rhombohedral In2Al3As2Sb3 (R3m, no. 160), (0001) in-plane biaxial strain of -3% by HSE06 => lowest optical-branch frequency at the BZ center (negative for an imaginary mode) 35.30 cm^-1
monoclinic Mn2ZrF8·6H2O (C2/c, no. 15) by r2SCAN+U+rVV10 shifted to the HSE06 gap => E_onset (direct absorption, α = 1/μm) 5.54 eV, calculated offset of the absorption onset above the band gap 0.02 eV, E_onset (direct absorption, α = 10/μm) 8.73 eV, linear absorption coefficient (direct transitions, 589 nm) 0.00 per μm, photovoltaic efficiency limit of a 0.5 μm film from direct optical transitions 0.0 %
rhombohedral CrSe2 (R3m, no. 160), evaluated at temperature T = 300 K by r2SCAN+rVV10 => lattice thermal conductivity 27 W/mK, lattice thermal conductivity κl in the absence of isotopic disorder 28 W/mK, phonon thermal conductivity for a grain size of 100 nm 13 W/mK, thermal diffusivity α (lattice only) 14 mm²/s, ρc_v 1.90 MJ/(m³ K), heat-capacity-weighted anharmonic phonon linewidth as a percentage of frequency 0.80
monoclinic La6GeAs2S3 (C2/m, no. 12) by r2SCAN+rVV10 => plasma frequency 3.47 eV, rms electron group velocity at EF 6.34 ×10⁵ m/s, ρ0λ product 27.0 ×10⁻¹⁶ Ω m², smallest intraband plasma frequency 3.34 eV, max. plasma freq. 3.56 eV, product of bulk resistivity and mean free path (ρ0λ) along the optimal axis 26.4 ×10⁻¹⁶ Ω m²
BaBeCl4 (P21/m) by HSE06 => calculated band gap 7.25 eV
cubic LaAu3Sc4O12 (Im-3, no. 204) by r2SCAN => average La vibrational frequency ωav 126 cm^-1, average Au vibrational frequency ωav 153 cm^-1, average Sc vibrational frequency ωav 272 cm^-1, average O vibrational frequency ωav 439 cm^-1
tetragonal Sc2ZnSn (P4/mmm, no. 123) by r2SCAN => spectral reflectance R(λ) at 450 nm 48 %, spectral reflectance R(λ) at 550 nm 44 %, spectral reflectance R(λ) at 633 nm 43 %, spectral reflectance R(λ) at 650 nm 43 %
InAlN2 (Pmc21), (010) surface, ending in InN over Al by r2SCAN => occupied surface-state level above the bulk VBM 0.27 eV, bulk CBM minus lowest unoccupied surface-state energy 0.17 eV, isotropic surface stress f (tensile positive) -0.5 N/m
orthorhombic Na2Cu(OH)4 (Pna21, no. 33) by r2SCAN => RMS atomic displacement (Na, a axis, 298 K) 0.120 Å, √⟨u_b²⟩ of Na at 298 K 0.124 Å, square root of the c-axis mean-square displacement (MSD) of Na at 298 K 0.117 Å, RMS atomic displacement (Cu, a axis, 298 K) 0.100 Å, √⟨u_b²⟩ of Cu at 298 K 0.102 Å, square root of the c-axis mean-square displacement (MSD) of Cu at 298 K 0.090 Å
monoclinic Y4Te5Se (C2/m, no. 12) by r2SCAN+rVV10 => spectral reflectance R(λ) at 450 nm 36 %, spectral reflectance R(λ) at 550 nm 38 %, spectral reflectance R(λ) at 633 nm 37 %, spectral reflectance R(λ) at 650 nm 36 %
MgGeIrO6 (P-31c) by r2SCAN => magnetic moment per atom 0.00 μB per atom
rhombohedral FeScF6 (R-3, no. 148) by HSE06 => maximum magnitude of the atomic-sphere moment μ(Fe) 4.15 Bohr magnetons
orthorhombic Pd3S (Cmcm, no. 63) by r2SCAN => a-axis CTE at 300 K 22.0 10⁻⁶/K, αb (300 K) 7.9 10⁻⁶/K, linear thermal expansion coefficient along the c axis at 300 K 3.3 10⁻⁶/K
orthorhombic Y2IrPtAl4 (Amm2, no. 38) by r2SCAN => Y 4d orbital occupancy per atom 2.0, Y 4d-band center vs. EF (occupied states) -2.43 eV, Ir 5d orbital occupancy per atom 8.2, Ir 5d-band center vs. EF (occupied states) -2.97 eV, Pt 5d orbital occupancy per atom 9.0, Pt 5d-band center vs. EF (occupied states) -4.15 eV
Td-WTe2, two-dimensional (2D) nanosheet, 1 ML by rev-vdW-DF2 => cleavage energy 0.35 J/m2
(010)-oriented orthorhombic MnFe4 surface (Fmmm, no. 69), 3.9 Å thin film by r2SCAN => average DOS within approximately ±0.2 eV of the Fermi level 1.211 states/eV per atom, spin polarisation in the vicinity of the Fermi level -41.50 %, maximum spin magnetic moment on a single atom 2.825 Bohr magnetons